Computed values

## tetragonal spinel CuRh2O4, neutral O monovacancy
r2SCAN results
net magnetic moment of the vacancy supercell relative to the pristine supercell: -0.05 μ_B

## Y2Mg3Ni2 (Cmmm)
r2SCAN results
calculated band gap: 0.00 eV

## monoclinic Yb(SeO3)F (No. 14)
r2SCAN results
magnetization: 0.15 T

## monoclinic Sc3Au4Si2 (No. 12)
r2SCAN results
imaginary part of the interband dielectric function at 0.5 eV: 45
imaginary part of the interband dielectric function at 0.75 eV: 45
imaginary part of the interband dielectric function at 1 eV: 44
imaginary part of the interband dielectric function at 1.25 eV: 27
imaginary part of the interband dielectric function at 1.5 eV: 18
imaginary part of the interband dielectric function at 2 eV: 17